W6Ta3Na2H11 (Imm2, orthorhombic) by r2SCAN => cohesive energy 4.61 eV/atom
Pb3SnSe3I2 (R3m) by r2SCAN+rVV10 => cohesive energy 3.25 eV/atom